Ag2ScO4 (I41/a)
functional: PBEsol
unit cell volume (Z = 4): 317.5 Å³

In5P3As2 (Cm)
functional: r2SCAN
unit cell volume: 536.3 Å³
number of formula units Z: 2
volume per atom: 26.81 Å³

TaRuO4 (Cmmm)
functional: PBE
cell volume V: 138.4 Å³
number of formula units Z: 2

β-GeTe
functional: r2SCAN
cell volume V: 211.8 Å³
number of atoms in the cell: 8

Tc3C (R-3m)
functional: r2SCAN
unit cell volume (hexagonal axes, Z = 6): 290.6 Å³

Zr3RhCu2 (Cmmm)
functional: r2SCAN
cell volume (Z = 2): 208.8 Å³

gamma-HMnO2 (P21/c)
functional: PBEsol
conventional cell volume: 129.9 Å³
number of formula units Z: 4

NiMg2O4 (Imma)
functional: PBEsol
volume of the unit cell: 281.9 Å³
number of formula units Z: 4
volume per atom: 10.07 Å³

TiGdSb3 (Pbcm)
functional: PBE+U
conventional cell volume (20 atoms): 507.8 Å³

W5GeSi4 (P4/mmm)
functional: PET-MAD-S 1.6 (machine-learned potential)
cell volume V: 141.9 Å³
number of formula units Z: 1

PbBiReO7 (P-3)
functional: r2SCAN+rVV10
cell volume: 336.2 Å³
number of formula units Z: 2

HgCdTe2 (P-4m2)
functional: PBE
volume of the conventional unit cell: 146.4 Å³
number of formula units Z: 1
volume per atom: 36.59 Å³

Mn2CuCaO6 (Cmmm)
functional: r2SCAN+U
volume of the unit cell: 206.2 Å³
number of atoms in the cell: 20

NiRuSi2 (P21)
functional: MACE-MPA-0 (machine-learned potential)
unit cell volume (8 atoms): 97.38 Å³

Sn3Ru2Fe (Imma)
functional: PBEsol
conventional cell volume: 451.8 Å³
number of formula units Z: 4

YAB (YAl3B4O12)
functional: rVV10
unit cell volume (hexagonal axes, Z = 3): 556.2 Å³

Pb2SSe (R-3m)
functional: PBE
unit cell volume (hexagonal axes, 12 atoms): 341.0 Å³

TiHfSr2O6 (I4/m)
functional: SevenNet-l3i5 (machine-learned potential)
volume of the conventional unit cell: 261.6 Å³
number of formula units Z: 2

BaAlBO3F2 (P-62c)
functional: SevenNet-l3i5 (machine-learned potential)
volume of the unit cell (Z = 2): 202.9 Å³

HFeO2 (Pnma)
functional: PBEsol
unit-cell volume: 114.3 Å³
number of formula units Z: 4
volume per atom: 7.146 Å³

Bi4STeSe4 (Cm)
functional: PET-MAD-S 1.6+D3(BJ) (machine-learned potential)
unit-cell volume: 586.8 Å³
number of formula units Z: 2

AlZn6Ta (P4/mmm)
functional: r2SCAN+SOC
volume of the conventional unit cell (Z = 1): 117.3 Å³

Ti2SnBa3O9 (P4/mmm)
functional: PBE
unit cell volume (15 atoms): 204.7 Å³
volume per atom: 13.65 Å³

Ti2N2O (Cc)
functional: PBEsol
cell volume (Z = 4): 206.8 Å³